{"compound": "SrIr2As2", "space_group": "I4/mmm", "method": "r²SCAN", "unit cell volume [Å³]": 201.6, "number of formula units Z": 2}
{"compound": "Bi₂SeS₂", "space_group": "R3̄m", "method": "r2SCAN+rVV10", "unit cell volume (hexagonal axes) [Å³]": 407.2, "number of atoms in the cell": 15}
{"compound": "Sc₄CO₃", "space_group": "Pm3̄m", "method": "r²SCAN", "unit cell volume (Z = 1) [Å³]": 91.04, "volume per atom [Å³]": 11.38}
{"compound": "Al₂PAs", "space_group": "R3m", "method": "MS2", "unit cell volume (hexagonal axes) [Å³]": 260.5, "number of formula units Z": 3}
{"compound": "TiMn₂ Laves phase", "method": "SevenNet-0 (machine-learned potential)", "unit cell volume [Å³]": 152.1, "number of atoms in the cell": 12}
{"compound": "NaBiO2", "space_group": "R-3m", "method": "r²SCAN", "unit cell volume (hexagonal axes, 12 atoms) [Å³]": 180.4}
{"compound": "36H-SiC", "space_group": "P3m1", "method": "r2SCAN+D4", "unit cell volume (72 atoms) [Å³]": 739.0}
{"compound": "Si₂I₂Br₃", "space_group": "P1̄", "method": "r2SCAN+D4", "unit cell volume [Å³]": 530.2, "number of formula units Z": 2, "volume per atom [Å³]": 37.87}
{"compound": "lead(IV) sulfide", "space_group": "P6₃mc", "method": "r2SCAN+D3(BJ)", "unit cell volume [Å³]": 145.3, "number of atoms in the cell": 6}
{"compound": "WTi₂S₂Te₄", "space_group": "P3m1", "method": "r2SCAN+D3(BJ)", "unit cell volume [Å³]": 218.7, "number of atoms in the cell": 9, "volume per atom [Å³]": 24.30}
{"compound": "Ti₄CN", "space_group": "Imma", "method": "r²SCAN", "unit cell volume (24 atoms) [Å³]": 308.2}
{"compound": "Ca2SiS4", "space_group": "Fddd", "method": "r²SCAN", "unit cell volume (56 atoms) [Å³]": 1356}
{"compound": "ordered InAs₀.₈₇₅Sb₀.₁₂₅", "space_group": "P4̄m2", "method": "r²SCAN", "unit cell volume [Å³]": 469.1, "number of atoms in the cell": 16}
{"compound": "ordered TiGa₀.₅Al₀.₅", "space_group": "Fm3̄m", "method": "GGA-PBEsol", "unit cell volume [Å³]": 247.9, "number of atoms in the cell": 16}
{"compound": "B₂NAs", "space_group": "Pm", "method": "GGA-PBEsol", "unit cell volume [Å³]": 121.5, "number of formula units Z": 3}
{"compound": "A15 V₃Sn", "method": "GGA-PBE", "unit cell volume (Z = 2) [Å³]": 122.6}
{"compound": "L12 Pt₃Pb", "space_group": "Pm3̄m", "method": "r²SCAN", "unit cell volume [Å³]": 68.60, "number of atoms in the cell": 4}
{"compound": "diamond cubic silicon", "space_group": "Fd3̄m", "method": "PET-OMAD-S (machine-learned potential)", "unit cell volume (8 atoms) [Å³]": 160.4, "volume per atom [Å³]": 20.05}
{"compound": "SnCdS2", "space_group": "P4/mmm", "method": "r²SCAN", "unit cell volume [Å³]": 89.07, "number of formula units Z": 1, "volume per atom [Å³]": 22.27}
{"compound": "Hf6Nb2CrIn3", "space_group": "Cmmm", "method": "PET-OMat-S (machine-learned potential)", "unit cell volume (24 atoms) [Å³]": 493.3, "volume per atom [Å³]": 20.55}
{"compound": "Sn2SeTe3", "space_group": "P-6m2", "method": "rev-vdW-DF2", "unit cell volume (12 atoms) [Å³]": 357.6}
{"compound": "type K europium disilicate", "method": "r²SCAN", "unit cell volume (44 atoms) [Å³]": 531.5}
{"compound": "SrCa", "space_group": "Fd-3m", "method": "r²SCAN", "unit cell volume (32 atoms) [Å³]": 1588, "volume per atom [Å³]": 49.61}
{"compound": "CdZnSe₂", "space_group": "P4/mmm", "method": "N12", "unit cell volume [Å³]": 82.84, "number of formula units Z": 1, "volume per atom [Å³]": 20.71}
{"compound": "Ti₂GeAsTe₂", "space_group": "P4̄m2", "method": "HSE06+D3(BJ)", "unit cell volume (6 atoms) [Å³]": 114.7}
{"compound": "BiRh₂Te₂", "space_group": "P6₃/mmc", "method": "r2SCAN+rVV10", "unit cell volume [Å³]": 229.3, "number of formula units Z": 2}
{"compound": "Pd₃Cu₄Au", "space_group": "P4/mmm", "method": "r²SCAN", "unit cell volume (8 atoms) [Å³]": 108.2, "volume per atom [Å³]": 13.52}
{"compound": "InSc₂N₃", "space_group": "I4/mmm", "method": "PET-MAD-S 1.6 (machine-learned potential)", "unit cell volume (Z = 2) [Å³]": 141.1}
{"compound": "CaRuGa₂", "space_group": "Pnma", "method": "GGA-PBEsol", "unit cell volume [Å³]": 295.2, "number of atoms in the cell": 16}
{"compound": "ScMgPd", "space_group": "P6̄2m", "method": "r²SCAN", "unit cell volume [Å³]": 172.4, "number of atoms in the cell": 9, "volume per atom [Å³]": 19.16}
{"compound": "MnCo₂AgN", "space_group": "P4/mmm", "method": "LDA", "remark": "doubtful", "unit cell volume [Å³]": 52.39, "number of atoms in the cell": 5}
{"compound": "RbBS₃", "space_group": "P2₁/c", "method": "r2SCAN+D3(BJ)", "unit cell volume (20 atoms) [Å³]": 459.1}